{"formula": "TlCaNdCl6", "sg": "P-31c", "xc": "r2SCAN+rVV10", "hole mass (in the ab plane) [m_e]": 1.0, "hole mass (along c) [m_e]": 0.99}
{"formula": "Nd(S2O7)(HSO4)", "sg": "P21/c", "xc": "r2SCAN", "hole mass (at 6° from c) [m_e]": 7.7, "hole mass (along b) [m_e]": 11, "hole mass (at 6° from the normal to the bc plane) [m_e]": 19}
{"formula": "C16H14IN5", "sg": "P21", "xc": "r2SCAN+rVV10", "hole mass (along b) [m_e]": 6.7, "hole mass (at 4° from a) [m_e]": 9.4, "hole mass (at 4° from the normal to the ab plane) [m_e]": 41}
{"formula": "KHgRuBr6", "sg": "P312", "xc": "r2SCAN+rVV10", "hole mass (in the ab plane) [m_e]": 4.5, "hole mass (along c) [m_e]": 12}